Simulation summary

r2SCAN gives SrPt2Si in #180 a Fermi-level density of states of 0.35 per eV per atom.
r2SCAN gives Hf2Pd8P in Immm a Fermi-level density of states of 0.25 per eV per atom.
r2SCAN predicts that Ba2Ga2Ge2As in #12 has a Fermi-level density of states of 0.34 per eV per atom.
r2SCAN gives Sr2ScCrAsO3 in #129 a Fermi-level density of states of 0.23 per eV per atom.